Simulation summary

| formula | symmetry | theory | remark | result |
|---|---|---|---|---|
| Tl3CeSc2S6 | C2/m, No. 12 | r2SCAN+rVV10 | - | volume of the conventional unit cell (24 atoms) 590.4 Å³ |
| AuRhGe2S6 | Pc, No. 7 | r2SCAN+rVV10 | - | volume of the conventional unit cell 836.8 Å³; number of atoms in the cell 40 |
| Sn5C2Ge3 | R3m, No. 160 | PET-OMAD-S (machine-learned potential) | - | volume of the conventional unit cell (hexagonal axes) 689.7 Å³; number of formula units Z 3 |
| FrEuCl3 | P4/mbm, No. 127 | r2SCAN+rVV10 | - | volume of the conventional unit cell 346.8 Å³; number of formula units Z 2 |
| Nb2Os | P-3m1, No. 164 | GGA-PBEsol | - | volume of the conventional unit cell (6 atoms) 96.89 Å³ |
| cementite-type tricobalt carbide | - | MACE-MPA-0 (machine-learned potential) | - | volume of the conventional unit cell (Z = 4) 142.4 Å³ |
| PtAgRu6 | P4/mmm, No. 123 | r2SCAN meta-GGA | - | volume of the conventional unit cell (8 atoms) 112.8 Å³ |
| Zn6S4SeTe | P3m1, No. 156 | GGA-PBE | - | volume of the conventional unit cell 264.6 Å³; number of atoms in the cell 12 |
| Si3Ge3N8 | R-3m, No. 166 | revPBE | - | volume of the conventional unit cell (hexagonal axes) 398.5 Å³; number of formula units Z 3; volume per atom 9.489 Å³ |
| MoCoSi | F-43m | MS2 | - | volume of the conventional unit cell 166.7 Å³; number of formula units Z 4; volume per atom 13.89 Å³ |
| Nb3Fe8Zn | P3m1, No. 156 | GGA-PBEsol | not the ground state | volume of the conventional unit cell (12 atoms) 146.0 Å³ |
| Pd4Co4Si3Ge | I4mm | HISS | doubtful: a missing or small moment may come from starting with too little spin, or none | volume of the conventional unit cell (24 atoms) 298.2 Å³ |
| Ag7NbS6 | Pc, No. 7 | r2SCAN meta-GGA | - | volume of the conventional unit cell 595.3 Å³; number of atoms in the cell 28; volume per atom 21.26 Å³ |
| Sr2LuBiO6 | Fm-3m | BLYP+D3 | - | volume of the conventional unit cell (Z = 4) 635.3 Å³ |
| Ac3AuSiS7 | P63, No. 173 | r2SCAN+rVV10 | - | volume of the conventional unit cell (Z = 2) 589.7 Å³ |
| Rb2Pb2Te3 | C2/c, No. 15 | r2SCAN+rVV10 | - | volume of the conventional unit cell (Z = 4) 1138 Å³; volume per atom 40.64 Å³ |